When IrMo (P4/mmm, no. 123) is calculated with PBEsol+DMFT, the Sommerfeld coefficient γ is 2.554 mJ/(mol K²).
When TiCu2 (P6/mmm) is calculated with PBEsol+DMFT, the Sommerfeld coefficient γ is 5.406 mJ/(mol K²).
When Cu$_{5}$Co (C2/m, no. 12) (on the lattice of CoNi5) is calculated with PBEsol+DMFT, the Sommerfeld coefficient γ is 16.008 mJ/(mol K²).
We ran PBEsol+DMFT on Al$_{4}$Ni$_{2}$Co$_{3}$Ru$_{3}$ (P2/m, no. 10) and found that its Sommerfeld coefficient γ is 44.81 mJ/(mol K²).
We ran PBEsol+DMFT on Sn$_{2}$PdSc$_{3}$ (P4/mmm, no. 123) and found that its Sommerfeld coefficient γ is 8.610 mJ/(mol K²).
When AgPdBa$_{2}$C (P4/mmm, no. 123) is calculated with PBEsol+DMFT, the Sommerfeld coefficient γ is 6.475 mJ/(mol K²).
We ran PBEsol+DMFT on TaTiW6 (P4/mmm) and found that its Sommerfeld coefficient γ is 9.720 mJ/(mol K²).
We ran PBEsol+DMFT on NiCoSrP$_{2}$ (C2, no. 5) and found that its Sommerfeld coefficient γ is 12.495 mJ/(mol K²).